Simulation summary

FeMnPd2 in I4/mmm, No. 139; r²SCAN (remark: not the ground state); unit cell volume (8 atoms): 116.0 Å³; volume per atom: 14.51 Å³
S2ScTl in P63/mmc, No. 194; r²SCAN+rVV10; unit cell volume: 182.5 Å³; number of atoms in the cell: 8